crystal & space group & functional & net spin moment [μB/atom] \\
\hline
TiS2 (titanium disulphide) & R-3m & r2SCAN+rVV10 & 0.00 \\